Calculated properties

We ran r2SCAN on ν-DyBO3 (P-1) and found that its rms displacement at 298 K (O, a) is 0.084 Å, its rms displacement at 298 K (O, b) is 0.081 Å and its rms displacement at 298 K (O, c) is 0.081 Å.
When GeP3 (R-3m) is calculated with r²SCAN+rVV10, the rms displacement at 298 K (Ge, c) is 0.097 Å, the rms displacement at 298 K (Ge, perpendicular to c) is 0.085 Å, the rms displacement at 298 K (P, c) is 0.093 Å and the rms displacement at 298 K (P, perpendicular to c) is 0.080 Å.